DFT results

Compound	Space group	System	Theory	Result
monoclinic VSiP	C2/m, No. 12	neutral point defect Va_V, μ_V at the V-rich limit	r2SCAN	energy of formation with atoms fixed at their unrelaxed positions 3.43 eV; change in net magnetic moment 0.0 Bohr magnetons
orthorhombic strontium hafnate	Pnma, No. 62	neutral point defect Va_Sr, μ_Sr at the Sr-rich limit	r2SCAN	energy of formation with atoms fixed at their unrelaxed positions 10.74 eV; change in net magnetic moment 2 Bohr magnetons
C49 TiSi2	Cmcm	neutral Ti vacancy, Ti-rich	r2SCAN	energy of formation with atoms fixed at their unrelaxed positions 3.34 eV; change in net magnetic moment 0.0 Bohr magnetons
monoclinic ordered GeTe0.5Se0.5	Pm, No. 6	neutral point defect Va_Te, μ_Te at the Te-rich limit	r2SCAN+rVV10	energy of formation with atoms fixed at their unrelaxed positions 2.48 eV; change in net magnetic moment 0.0 Bohr magnetons
L12 Ni3Cu	-	neutral point defect Va_Ni, μ_Ni at the Ni-rich limit	r2SCAN	energy of formation with atoms fixed at their unrelaxed positions 1.46 eV; change in net magnetic moment -0.3 Bohr magnetons
tetragonal Cs2CaF4	I4/mmm, No. 139	neutral point defect Va_Cs, μ_Cs at the Cs-rich limit	r2SCAN	energy of formation with atoms fixed at their unrelaxed positions 7.07 eV; change in net magnetic moment 1 Bohr magnetons
triclinic magnesium pyroborate	-	neutral point defect Va_O, 2i site at (0.06, 0.86, 0.3), O-rich conditions	r2SCAN	energy of formation with atoms fixed at their unrelaxed positions 7.09 eV; change in net magnetic moment 0.0 Bohr magnetons
orthorhombic cobalt monoboride	Pnma, No. 62	neutral point defect Va_Co, μ_Co at the Co-rich limit	r2SCAN	energy of formation with atoms fixed at their unrelaxed positions 1.69 eV; change in net magnetic moment 0.0 Bohr magnetons
orthorhombic CuFeO(PO4)	Pnma, No. 62	neutral point defect Va_P, μ_P at the P-rich limit	r2SCAN+U	energy of formation with atoms fixed at their unrelaxed positions 15.69 eV; change in net magnetic moment 1 Bohr magnetons
tetragonal HfCuSi2	P4/nmm, No. 129	neutral point defect Va_Hf, μ_Hf at the Hf-rich limit	r2SCAN	energy of formation with atoms fixed at their unrelaxed positions 4.76 eV; change in net magnetic moment 0.0 Bohr magnetons
InAl4Sb5	Imm2	neutral In vacancy, In-rich	r2SCAN+rVV10	energy of formation with atoms fixed at their unrelaxed positions 3.30 eV; change in net magnetic moment 1 Bohr magnetons
trigonal Ce2N2Se	P-3m1, No. 164	neutral point defect Va_Se, μ_Se at the Se-rich limit	r2SCAN	energy of formation with atoms fixed at their unrelaxed positions 3.63 eV